r2SCAN+rVV10 gives Ba3CeMnS6 (R-3c) a unit cell volume (hexagonal axes, 66 atoms) of 1717 Å³.
r2SCAN+rVV10 gives NaGaO2 (I-42d) a volume of the conventional unit cell of 201.9 Å³, a number of atoms in the cell of 16 and a volume per atom of 12.62 Å³.
PBEsol predicts that layered LiCoO2 has a unit cell volume (hexagonal axes) of 94.69 Å³ and a number of atoms in the cell of 12.
optB86b-vdW predicts that NaAgC2 (P4/mmm) has a volume of the unit cell (4 atoms) of 72.83 Å³.
optB86b-vdW predicts that Zr2FeCu3 (R-3m) (remark: doubtful) has a cell volume V (hexagonal axes) of 260.5 Å³ and a number of atoms in the cell of 18.
r²SCAN gives RuRhAl2 (P4/mmm) a unit-cell volume (Z = 1) of 52.76 Å³.
MACE-MPA-0 (machine-learned potential) gives HfSn3Zr4P2 (Fmmm) a volume of the conventional unit cell of 977.4 Å³ and a number of atoms in the cell of 40.
r²SCAN gives Hf16AgC12S8 (P-3m1) a volume of the unit cell of 574.2 Å³ and a number of formula units Z of 1.
PET-OMat-S (machine-learned potential) gives Ba2AuSe (Pmmn) a conventional cell volume (Z = 2) of 303.9 Å³ and a volume per atom of 37.99 Å³.
r²SCAN predicts that Ti3Mo2Pt (Cmmm) has a volume of the unit cell (Z = 4) of 372.3 Å³.
r²SCAN gives SrRh2 (Fd-3m) a unit cell volume of 455.5 Å³ and a number of formula units Z of 8.
r²SCAN predicts that HfPdAuZn (F-43m) has a cell volume V of 268.0 Å³ and a number of atoms in the cell of 16.
r2SCAN+rVV10 predicts that DyAlBr6 (P312) has a cell volume of 246.7 Å³ and a number of formula units Z of 1.
HSE06 predicts that AlTaO4 (I41md) has a cell volume of 247.0 Å³ and a number of atoms in the cell of 24.
BLYP predicts that Ta2Mo3 (R-3m) has a unit cell volume (hexagonal axes, Z = 3) of 259.0 Å³ and a volume per atom of 17.27 Å³.
r2SCAN+rVV10 predicts that Ca(SeH)I (P63mc) has a volume of the unit cell (8 atoms) of 232.6 Å³.